Task: estimate the DFT-r2SCAN result for ScCo4Sn2Ge4 (space group I-42m, No. 121).
Answer: Re(ε) at 633 nm 13 and ε2 at 633 nm 24

Q: What does DFT-r2SCAN give for Ti2Co2PdAl5 (space group P4/mbm)?
A: The Re(ε) at 633 nm is -2.2 and the ε2 at 633 nm is 20.

Task: estimate the DFT-r2SCAN result for CaLaIr4Ga4 (space group P4/mmm, No. 123).
Answer: Re(ε) at 633 nm 0.14 and ε2 at 633 nm 18

Q: What does DFT-r2SCAN give for La3Mg2Ge4 (space group C2/m, No. 12)?
A: The Re(ε) at 633 nm is 10 and the ε2 at 633 nm is 20.

Task: estimate the DFT-r2SCAN result for La4PtAg3 (space group P4/mmm, No. 123).
Answer: Re(ε) at 633 nm -0.40 and ε2 at 633 nm 12

Task: estimate the DFT-r2SCAN result for TaFe3 (space group Fm-3m, No. 225).
Answer: Re(ε) at 633 nm 3.7 and ε2 at 633 nm 28

Q: What does DFT-r2SCAN give for Zr2Pt2Au (space group P4/mbm, No. 127)?
A: The Re(ε) at 633 nm is 1.0 and the ε2 at 633 nm is 14.

Q: What does DFT-r2SCAN give for Sc2CuN (space group Cmcm)?
A: The Re(ε) at 633 nm is 3.9 and the ε2 at 633 nm is 12.